Q: What does DFT-r2SCAN give for LiScTeSe (P3m1)?
A: The ε<sub>elec</sub> from r2SCAN is 7.00.

Task: estimate the DFT-r2SCAN result for PmTiSbO6 (P312).
Answer: ε<sub>elec</sub> from r2SCAN 4.27

Q: What does DFT-r2SCAN give for CaY2Te4 (R-3m)?
A: The ε<sub>elec</sub> from r2SCAN is 7.35.

Q: What does DFT-r2SCAN give for boric oxide (P3<sub>2</sub>)?
A: The ε<sub>elec</sub> from r2SCAN is 2.92.